First-principles data

According to TPSS, TaNiGe (P-62m) has a R at 589 nm of 51.11 %, an optical constant n at 589 nm of 4.101, an extinction coefficient at 589 nm of 2.744, an optical constant n at 193 nm of 2.375 and an extinction coefficient at 193 nm of 2.266.
According to LDA, tetragonal TiW₂Mn (P4/nmm, #129) has a R at 589 nm of 60.44 %, an optical constant n at 589 nm of 4.214, an extinction coefficient at 589 nm of 3.928, an optical constant n at 193 nm of 0.971 and an extinction coefficient at 193 nm of 2.957.